Simulation summary

## purpurite (MnPO4), O–P antisite pair, charge: 0
r²SCAN+U results
remark: ends as another defect, in which an exchanged atom lies far from the site that it was given
site-exchange energy for two neighboring atoms: 9.28 eV